{"formula": "ordered CaPd2Sn1.5Ge0.5", "sg": "P-4m2, No. 115", "xc": "r2SCAN meta-GGA", "energy above hull [meV/atom]": 45, "cohesive energy [eV/atom]": 4.09, "states at Fermi level [per eV per atom]": 0.43, "unenhanced Sommerfeld coefficient [mJ/(mol K²)]": 5.05, "density [g/cm³]": 7.21, "formation energy with spin-orbit coupling [eV/atom]": -0.664}
{"formula": "BaIn3Bi2", "sg": "C2/m, No. 12", "xc": "r²SCAN+rVV10", "energy above hull [meV/atom]": 91, "cohesive energy [eV/atom]": 2.90, "states at Fermi level [per eV per atom]": 0.49, "unenhanced Sommerfeld coefficient [mJ/(mol K²)]": 6.84, "density [g/cm³]": 7.71, "formation energy with spin-orbit coupling [eV/atom]": -0.365}
{"formula": "VPt12In3", "sg": "P4/mmm", "xc": "r2SCAN meta-GGA", "energy above hull [meV/atom]": 0.0, "cohesive energy [eV/atom]": 5.48, "states at Fermi level [per eV per atom]": 0.72, "unenhanced Sommerfeld coefficient [mJ/(mol K²)]": 27.0, "density [g/cm³]": 17.97, "formation energy with spin-orbit coupling [eV/atom]": -0.446}
{"formula": "LaCu3O4", "sg": "Pm-3n, No. 223", "xc": "r2SCAN meta-GGA", "energy above hull [meV/atom]": 65, "cohesive energy [eV/atom]": 4.95, "states at Fermi level [per eV per atom]": 0.34, "unenhanced Sommerfeld coefficient [mJ/(mol K²)]": 6.40, "density [g/cm³]": 6.89}
{"formula": "Ba6Mg5Ag", "sg": "Cmmm", "xc": "r2SCAN meta-GGA", "energy above hull [meV/atom]": 35, "cohesive energy [eV/atom]": 2.04, "states at Fermi level [per eV per atom]": 0.81, "unenhanced Sommerfeld coefficient [mJ/(mol K²)]": 22.9, "density [g/cm³]": 3.59}
{"formula": "Sc5ZrIn4", "sg": "Pmmm, No. 47", "xc": "r2SCAN meta-GGA", "energy above hull [meV/atom]": 70, "cohesive energy [eV/atom]": 3.96, "states at Fermi level [per eV per atom]": 0.69, "unenhanced Sommerfeld coefficient [mJ/(mol K²)]": 16.2, "density [g/cm³]": 5.69}
{"formula": "BaCuZn3", "sg": "Cmcm", "xc": "r2SCAN meta-GGA", "energy above hull [meV/atom]": 79, "cohesive energy [eV/atom]": 2.20, "states at Fermi level [per eV per atom]": 0.59, "unenhanced Sommerfeld coefficient [mJ/(mol K²)]": 6.95, "density [g/cm³]": 6.68}
{"formula": "Sc2PdAg", "sg": "P4/mmm, No. 123", "xc": "r2SCAN meta-GGA", "energy above hull [meV/atom]": 3, "cohesive energy [eV/atom]": 4.34, "states at Fermi level [per eV per atom]": 0.71, "unenhanced Sommerfeld coefficient [mJ/(mol K²)]": 6.68, "density [g/cm³]": 6.69}
{"formula": "CaMg14Al", "sg": "Amm2", "xc": "r2SCAN meta-GGA", "energy above hull [meV/atom]": 55, "cohesive energy [eV/atom]": 1.84, "states at Fermi level [per eV per atom]": 0.44, "unenhanced Sommerfeld coefficient [mJ/(mol K²)]": 16.8, "density [g/cm³]": 1.83}
{"formula": "Mg7Ag2Zn2", "sg": "Imm2", "xc": "r2SCAN meta-GGA", "energy above hull [meV/atom]": 86, "cohesive energy [eV/atom]": 1.93, "states at Fermi level [per eV per atom]": 0.34, "unenhanced Sommerfeld coefficient [mJ/(mol K²)]": 8.7, "density [g/cm³]": 3.92}
{"formula": "Hg2V3Br8", "sg": "C2/m", "xc": "r²SCAN+U+rVV10", "energy above hull [meV/atom]": 159, "states at Fermi level [per eV per atom]": 0.33, "unenhanced Sommerfeld coefficient [mJ/(mol K²)]": 10.1, "density [g/cm³]": 4.68, "formation energy with spin-orbit coupling [eV/atom]": -0.813}
{"formula": "La3Ni7Ag2", "sg": "R-3m, No. 166", "xc": "r2SCAN meta-GGA", "energy above hull [meV/atom]": 80, "cohesive energy [eV/atom]": 4.36, "states at Fermi level [per eV per atom]": 0.60, "unenhanced Sommerfeld coefficient [mJ/(mol K²)]": 16.9, "density [g/cm³]": 8.78}
{"formula": "FePS", "sg": "P2/m, No. 10", "xc": "r2SCAN meta-GGA", "energy above hull [meV/atom]": 86, "cohesive energy [eV/atom]": 4.08, "states at Fermi level [per eV per atom]": 0.10, "unenhanced Sommerfeld coefficient [mJ/(mol K²)]": 0.69, "density [g/cm³]": 4.91, "expt.": "FePS (arsenopyrite type, P21/c): density = 4.84 g/cm³ (298 K, X-ray density)"}
{"formula": "Tl3AgU2S6", "sg": "C2/m, No. 12", "xc": "r²SCAN+rVV10", "energy above hull [meV/atom]": 22, "cohesive energy [eV/atom]": 4.49, "states at Fermi level [per eV per atom]": 0.15, "unenhanced Sommerfeld coefficient [mJ/(mol K²)]": 4.3, "density [g/cm³]": 7.53, "formation energy with spin-orbit coupling [eV/atom]": -1.064}
{"formula": "Sr2Pt4Al3Ge", "sg": "P-4m2, No. 115", "xc": "r2SCAN meta-GGA", "energy above hull [meV/atom]": 51, "cohesive energy [eV/atom]": 5.10, "states at Fermi level [per eV per atom]": 0.45, "unenhanced Sommerfeld coefficient [mJ/(mol K²)]": 10.6, "density [g/cm³]": 9.36, "formation energy with spin-orbit coupling [eV/atom]": -0.981}
{"formula": "Zr3Nb2Ga3", "sg": "P63/mcm, No. 193", "xc": "r2SCAN meta-GGA", "energy above hull [meV/atom]": 0.0, "cohesive energy [eV/atom]": 5.38, "states at Fermi level [per eV per atom]": 0.45, "unenhanced Sommerfeld coefficient [mJ/(mol K²)]": 8.56, "density [g/cm³]": 7.35}
{"formula": "Mg4PdGa3", "sg": "P4/mmm, No. 123", "xc": "r2SCAN meta-GGA", "energy above hull [meV/atom]": 63, "cohesive energy [eV/atom]": 2.71, "states at Fermi level [per eV per atom]": 0.34, "unenhanced Sommerfeld coefficient [mJ/(mol K²)]": 6.32, "density [g/cm³]": 4.86}
{"formula": "Y8AsP3Te4", "sg": "R-3m, No. 166", "xc": "r²SCAN+rVV10", "energy above hull [meV/atom]": 15, "cohesive energy [eV/atom]": 5.46, "states at Fermi level [per eV per atom]": 0.39, "unenhanced Sommerfeld coefficient [mJ/(mol K²)]": 14.7, "density [g/cm³]": 5.56, "formation energy with spin-orbit coupling [eV/atom]": -1.806}
{"formula": "Mn3NiRh2As3", "sg": "Amm2, No. 38", "xc": "r2SCAN meta-GGA", "energy above hull [meV/atom]": 11, "cohesive energy [eV/atom]": 4.23, "states at Fermi level [per eV per atom]": 0.41, "unenhanced Sommerfeld coefficient [mJ/(mol K²)]": 8.73, "density [g/cm³]": 8.28}
{"formula": "Ni5Pd3", "sg": "P4/mmm, No. 123", "xc": "r2SCAN meta-GGA", "energy above hull [meV/atom]": 48, "cohesive energy [eV/atom]": 4.41, "states at Fermi level [per eV per atom]": 1.10, "unenhanced Sommerfeld coefficient [mJ/(mol K²)]": 20.72, "density [g/cm³]": 10.36}
{"formula": "SrRh6Sn6", "sg": "Immm, No. 71", "xc": "r2SCAN meta-GGA", "energy above hull [meV/atom]": 38, "cohesive energy [eV/atom]": 4.68, "states at Fermi level [per eV per atom]": 0.30, "unenhanced Sommerfeld coefficient [mJ/(mol K²)]": 9.2, "density [g/cm³]": 9.70, "formation energy with spin-orbit coupling [eV/atom]": -0.518}
{"formula": "Hf3Fe2Co", "sg": "P4/mmm, No. 123", "xc": "r2SCAN meta-GGA", "energy above hull [meV/atom]": 46, "cohesive energy [eV/atom]": 5.74, "states at Fermi level [per eV per atom]": 0.44, "unenhanced Sommerfeld coefficient [mJ/(mol K²)]": 6.24, "density [g/cm³]": 12.53, "formation energy with spin-orbit coupling [eV/atom]": -0.231}
{"formula": "Sc2InC", "sg": "P63/mmc", "xc": "r2SCAN meta-GGA", "energy above hull [meV/atom]": 4, "cohesive energy [eV/atom]": 5.20, "states at Fermi level [per eV per atom]": 0.26, "unenhanced Sommerfeld coefficient [mJ/(mol K²)]": 2.44, "density [g/cm³]": 4.85}
{"formula": "LaRuPO", "sg": "P4/nmm, No. 129", "xc": "r2SCAN meta-GGA", "energy above hull [meV/atom]": 0.0, "cohesive energy [eV/atom]": 6.37, "states at Fermi level [per eV per atom]": 0.30, "unenhanced Sommerfeld coefficient [mJ/(mol K²)]": 2.80, "density [g/cm³]": 6.84, "expt.": "Sommerfeld coefficient = 3.9 mJ/(mol K²) (ZrCuSiAs type)"}